Computed values

- Li2ZnSe2 (P3m1): r2SCAN+rVV10 hole mass (in the ab plane) 1.8 m_e, hole mass (along c) 0.34 m_e
- LiGaSeS (Cc): r²SCAN hole mass (along c) 0.45 m_e, hole mass (along b) 1.2 m_e, hole mass (normal to the bc plane) 2.6 m_e
- RbLiS (P4/nmm): r²SCAN hole mass (in the ab plane) 1.2 m_e, hole mass (along c) 8.4 m_e
- FrK3H4 (I4/mmm): r2SCAN+rVV10 hole mass (in the ab plane) 0.78 m_e, hole mass (along c) 2.1 m_e
- Ca2AsP (P-6m2): r2SCAN+rVV10 hole mass (in the ab plane) 0.64 m_e, hole mass (along c) 0.43 m_e
- PbCdIn2Cl6 (P4mm): r2SCAN+rVV10 hole mass (in the ab plane) 1.6 m_e, hole mass (along c) 0.36 m_e
- Sr2H3I (P-3m1): r²SCAN hole mass (in the ab plane) 0.28 m_e, hole mass (along c) 5.9 m_e
- Ba4RhO6 (R-3c): r²SCAN hole mass (in the ab plane) 3.3 m_e, hole mass (along c) 2.2 m_e